SrYScTe4 (100) (Pnma), slab: large | the study of adsorption in HSE06 (starting from r²SCAN's structures) | energy of adsorption of CO from the Heyd–Scuseria–Ernzerhof (HSE06) functional -0.55 eV